Computed values

LaS4Sc3 (#221), -1.5% biaxial strain in the (001) plane | HSE12 (remark: without LO-TO splitting) | highest-frequency Γ mode without LO–TO splitting: 418 cm-1
C12H10BrNO (P-1) | r²SCAN+rVV10 | shear modulus of elasticity: 4.5 GPa | Young's modulus: 11.9 GPa | Poisson's coefficient ν: 0.34 | density: 1.68 g/cm³ | bulk modulus −V(∂P/∂V): 11.0 GPa | universal anisotropy: 2.9
F7LaSn (#14) | r2SCAN meta-GGA | average on-site harmonic force constant for lanthanum: 227 N/m | average on-site harmonic force constant for tin: 572 N/m | average on-site harmonic force constant for fluorine: 119 N/m
CaCo2PSi (#107) | BEEF-vdW | ΔHf: -0.71 eV/atom
BiGaMg6 (#38) | r2SCAN meta-GGA | reflectance at 450 nm: 80 % | reflectance at 550 nm: 78 % | reflectance at 633 nm: 77 % | reflectance at 650 nm: 77 %
a-(SnO2)0.681(SiO2)0.255(Ga2O3)0.064 | r²SCAN with HSE06's shift (remark: a learned potential made the glass) | theoretical Eg (Tauc): 2.793 eV | n (λ = 633 nm): 1.898
BrLa5Sb4 (#71) | r²SCAN+rVV10 | density: 6.21 g/cm³ | ΔE vs. competing phases: 21 meV per atom | cohesion energy: 4.94 eV/atom | Fermi-level density of states: 0.42 per eV per atom
CaCuLaNi (#38) | r2SCAN meta-GGA (remark: without LO-TO splitting) | highest-frequency Γ mode without LO–TO splitting: 178 cm-1
GeLi4O4 (#63), H interstitial (H_i), in the growth that favours it most | r²SCAN with HSE06 band edges | charge-state +1 formation energy (EF at the VB maximum): -1.77 eV | charge-state 0 formation energy (EF at the VB maximum): 3.24 eV | charge-state -1 formation energy (EF at the VB maximum): 7.07 eV
W2N3 (Cm) | r2SCAN meta-GGA | shear modulus of elasticity: 197 GPa | Young's modulus: 481 GPa
Li3NaO6Ti2 (#12) | r2SCAN meta-GGA | Ti 3d orbital occupancy per atom: 2.0 | VBM-referenced center of mass of the occupied Ti 3d partial DOS: -2.93 eV | O 2p orbital occupancy per atom: 5.1 | VBM-referenced center of mass of the occupied O 2p partial DOS: -1.93 eV
CrK3MnO8 (#160) | r2SCAN meta-GGA | O 2p orbital occupancy per atom: 4.7 | VBM-referenced center of mass of the occupied O 2p partial DOS: -2.42 eV